First-principles data

Formula; Symmetry; Method; Remark; Result
AlN2H6I3; C2/m; HSE06+D3; -; "unit cell volume 396.0 Å³; number of atoms in the cell 24"
cubic SrTiO3; Pm-3m; AM05; -; unit cell volume (5 atoms) 59.43 Å³
Cs2Cu2ZrTe4; C2; PBEsol; doubtful: it relaxed to a cell whose proportions differ from the given one's by over 8%; "unit cell volume 1177 Å³; number of atoms in the cell 36; volume per atom 32.68 Å³"
uranium molybdenum oxide UMoO6; P-1; r2SCAN+rVV10; -; "unit cell volume 460.8 Å³; number of atoms in the cell 32"
CsCl-type CsI; Pm-3m; rVV10; -; "unit cell volume 93.88 Å³; number of formula units Z 1"
gallium phosphide GaP; I4mm; PBEsol; -; "unit cell volume 70.61 Å³; number of atoms in the cell 4"
CsCl-type TlI; Pm-3m; PET-OMat-S (machine-learned potential); -; "unit cell volume 78.76 Å³; number of formula units Z 1; volume per atom 39.38 Å³"
Ga2Al2PAs2Sb; P1; HSE06; -; "unit cell volume 189.6 Å³; number of formula units Z 1"
NaAlGe; P4/nmm; HSEsol; -; "unit cell volume 125.3 Å³; number of formula units Z 2; volume per atom 20.89 Å³"
Y2La2Ge2O; I4/mmm; LDA; -; "unit cell volume 322.3 Å³; number of atoms in the cell 14"
Al2CuSbO6; C2/m; r2SCAN+rVV10; -; "unit cell volume 252.4 Å³; number of atoms in the cell 20"
hafnium zirconium sulfide HfZr2S6; P-3m1; revTPSS; -; "unit cell volume (Z = 1) 169.9 Å³; volume per atom 18.88 Å³"